| formula | space group | case | theory | formation energy with Fermi level at valence band top (charge +1) [eV] | formation energy with Fermi level at valence band top (charge 0) [eV] | formation energy with Fermi level at valence band top (charge -1) [eV] |
|---|---|---|---|---|---|---|
| Ta2O9Te2 | P21/c | Sb_Te defect, Wyck. 4e, frac. coords 0.13 0.64 0.82, defect's lowest-energy growth limit | r2SCAN with HSE06 band edges | 0.92 | 1.76 | 3.10 |